Simulation summary

Cl6 K1 Np1 Pb1 [P-31c, No. 163] by r²SCAN+rVV10 → calculated lowest direct bandgap 1.90 eV, calculated band gap including spin-orbit coupling 1.63 eV
Mo1 Se2 Te4 W2 [P3m1, No. 156] by r²SCAN+rVV10 → calculated lowest direct bandgap 0.49 eV, calculated band gap including spin-orbit coupling 0.25 eV